DFT results

Compound & Space group & Theory & Photon energy at which the interband ε$_2$ reaches 1 for the best-conducting or the mean polarization [eV] & Lowest plasmon energy for the electric field along the most conductive direction or averaged over directions [eV] \\
\hline
ZnGa5O8 & F-43m & r2SCAN, for the best-conducting or the mean polarisation & 0.92 & 1.90 \\
AgBaO$_2$ & P4/mmm & r2SCAN, for the best-conducting or the mean polarisation & 1.45 & 2.36 \\